First-principles data

crystal	symmetry	method	result
Np₂Li₃RbS₆	C2/m	r2SCAN+rVV10 shifted to the HSE06 gap	zero-frequency electronic refractive index 2.25; optical permittivity ε_opt 5.07; refractive index at 589 nm 2.51; Δn (long-wavelength limit) 0.215; birefringence (λ = 589 nm) 0.507; photon energy hν at the 1 per micron onset of direct absorption 2.18 eV
FeNi₂SbO₆	R3	r2SCAN+U shifted to the HSE06 gap	zero-frequency electronic refractive index 2.12; optical permittivity ε_opt 4.51; refractive index at 589 nm 2.20; Δn (long-wavelength limit) 0.027; birefringence (λ = 589 nm) 0.030; Abbe number Vd 18
PbK₂I₄	Cmmm	r2SCAN shifted to the HSE06 gap with spin–orbit coupling	zero-frequency electronic refractive index 1.99; optical permittivity ε_opt 3.98; refractive index at 589 nm 2.13; Δn (long-wavelength limit) 0.068; birefringence (λ = 589 nm) 0.109; Abbe number Vd 8.4
La₅SrF₁₇	P1	r2SCAN shifted to the HSE06 gap	zero-frequency electronic refractive index 1.58; optical permittivity ε_opt 2.49; refractive index at 589 nm 1.59; Δn (long-wavelength limit) 0.008; birefringence (λ = 589 nm) 0.008; Abbe number Vd 93
Y2MnTe4	Fd-3m	r2SCAN+rVV10 shifted to the HSE06 gap	zero-frequency electronic refractive index 2.75; optical permittivity ε_opt 7.58; refractive index at 589 nm 3.23; photon energy hν at the 1 per micron onset of direct absorption 2.24 eV; calculated blueshift of the absorption onset from the bandgap 1.01 eV; photon energy hν at the 10 per micron onset of direct absorption 2.63 eV
HoSeF	Pnma	r2SCAN shifted to the HSE06 gap	zero-frequency electronic refractive index 2.19; optical permittivity ε_opt 4.78; refractive index at 589 nm 2.28; Δn (long-wavelength limit) 0.223; birefringence (λ = 589 nm) 0.267; Abbe number Vd 17
C₂₈H₃₆N₂	P-1	r2SCAN+rVV10 shifted to the HSE06 gap	zero-frequency electronic refractive index 1.68; optical permittivity ε_opt 2.82; refractive index at 589 nm 1.71; Δn (long-wavelength limit) 0.201; birefringence (λ = 589 nm) 0.221; Abbe number Vd 33
TiK₂At₆	Fm-3m	r2SCAN shifted to the HSE06 gap with spin–orbit coupling	zero-frequency electronic refractive index 2.84; optical permittivity ε_opt 8.05; refractive index at 589 nm 2.13; photon energy hν at the 1 per micron onset of direct absorption 1.17 eV; calculated blueshift of the absorption onset from the bandgap 0.05 eV; photon energy hν at the 10 per micron onset of direct absorption 1.30 eV
RuEu₂LiO₆	P2₁/c	r2SCAN shifted to the HSE06 gap	zero-frequency electronic refractive index 2.50; optical permittivity ε_opt 6.23; refractive index at 589 nm 2.85; Δn (long-wavelength limit) 0.257; birefringence (λ = 589 nm) 0.534; photon energy hν at the 1 per micron onset of direct absorption 2.55 eV
Tl2Co3Br8	C2/m	r2SCAN+U+rVV10 shifted to the HSE06 gap	zero-frequency electronic refractive index 2.04; optical permittivity ε_opt 4.14; refractive index at 589 nm 2.11; Δn (long-wavelength limit) 0.077; birefringence (λ = 589 nm) 0.094; Abbe number Vd 18
NaBaAlF6	Pna21	r2SCAN shifted to the HSE06 gap	zero-frequency electronic refractive index 1.42; optical permittivity ε_opt 2.03; refractive index at 589 nm 1.43; Δn (long-wavelength limit) 0.007; birefringence (λ = 589 nm) 0.007; Abbe number Vd 110
MoFeSr₂O₆	P2₁/c	r2SCAN+U shifted to the HSE06 gap	zero-frequency electronic refractive index 2.73; optical permittivity ε_opt 7.48; refractive index at 589 nm 1.79; Δn (long-wavelength limit) 0.380; birefringence (λ = 589 nm) 0.625; photon energy hν at the 1 per micron onset of direct absorption 1.11 eV
BiTlRb₂O₄	I-4	r2SCAN shifted to the HSE06 gap with spin–orbit coupling	zero-frequency electronic refractive index 2.17; optical permittivity ε_opt 4.71; refractive index at 589 nm 2.96; Δn (long-wavelength limit) 0.119; birefringence (λ = 589 nm) 0.105; photon energy hν at the 1 per micron onset of direct absorption 2.14 eV
TaCa₂Na₃O₆	Fddd	r2SCAN shifted to the HSE06 gap	zero-frequency electronic refractive index 1.81; optical permittivity ε_opt 3.28; refractive index at 589 nm 1.84; Δn (long-wavelength limit) 0.022; birefringence (λ = 589 nm) 0.023; Abbe number Vd 39
C₄H₁₄MoN₂S₄	P-1	r2SCAN+rVV10 shifted to the HSE06 gap	zero-frequency electronic refractive index 2.08; optical permittivity ε_opt 4.31; refractive index at 589 nm 2.25; Δn (long-wavelength limit) 0.060; birefringence (λ = 589 nm) 0.093; Abbe number Vd 5.7
CeRbBr₅	C2/c	r2SCAN+rVV10 shifted to the HSE06 gap	zero-frequency electronic refractive index 1.98; optical permittivity ε_opt 3.94; refractive index at 589 nm 2.21; Δn (long-wavelength limit) 0.148; birefringence (λ = 589 nm) 0.214; photon energy hν at the 1 per micron onset of direct absorption 2.35 eV
C₂₇H₃₃N₃O₅	P1	r2SCAN+rVV10 shifted to the HSE06 gap	zero-frequency electronic refractive index 1.72; optical permittivity ε_opt 2.96; refractive index at 589 nm 1.76; Δn (long-wavelength limit) 0.248; birefringence (λ = 589 nm) 0.302; Abbe number Vd 22
MgBa₃Ge₂	Ibam	r2SCAN shifted to the HSE06 gap	zero-frequency electronic refractive index 4.01; optical permittivity ε_opt 16.1; refractive index at 589 nm 4.00; Δn (long-wavelength limit) 0.535; birefringence (λ = 589 nm) 0.433; photon energy hν at the 1 per micron onset of direct absorption 0.70 eV
AuK₂Rb₃P₂	R-3m	r2SCAN+rVV10 shifted to the HSE06 gap	zero-frequency electronic refractive index 2.42; optical permittivity ε_opt 5.88; refractive index at 589 nm 2.92; Δn (long-wavelength limit) 0.486; birefringence (λ = 589 nm) 0.912; photon energy hν at the 1 per micron onset of direct absorption 2.27 eV
MnKS₂	C2/c	r2SCAN shifted to the HSE06 gap	zero-frequency electronic refractive index 2.21; optical permittivity ε_opt 4.88; refractive index at 589 nm 1.99; Δn (long-wavelength limit) 0.539; birefringence (λ = 589 nm) 0.723; photon energy hν at the 1 per micron onset of direct absorption 1.56 eV
Mo₆ThS₈	R-3	r2SCAN shifted to the HSE06 gap	zero-frequency electronic refractive index 3.89; optical permittivity ε_opt 15.1; refractive index at 589 nm 4.72; Δn (long-wavelength limit) 0.213; birefringence (λ = 589 nm) 0.534; photon energy hν at the 1 per micron onset of direct absorption 1.58 eV
CuRbCsBr₄	P2₁/m	r2SCAN+rVV10 shifted to the HSE06 gap	zero-frequency electronic refractive index 1.88; optical permittivity ε_opt 3.53; refractive index at 589 nm 1.84; Δn (long-wavelength limit) 0.270; birefringence (λ = 589 nm) 0.613; photon energy hν at the 1 per micron onset of direct absorption 1.64 eV
InTl₂CsCl₆	R-3	r2SCAN+rVV10 shifted to the HSE06 gap	zero-frequency electronic refractive index 1.80; optical permittivity ε_opt 3.25; refractive index at 589 nm 1.84; Δn (long-wavelength limit) 0.004; birefringence (λ = 589 nm) 0.004; Abbe number Vd 29
C₁₂H₁₅NO₅S	P2₁	r2SCAN+rVV10 shifted to the HSE06 gap	zero-frequency electronic refractive index 1.67; optical permittivity ε_opt 2.80; refractive index at 589 nm 1.70; Δn (long-wavelength limit) 0.168; birefringence (λ = 589 nm) 0.185; Abbe number Vd 37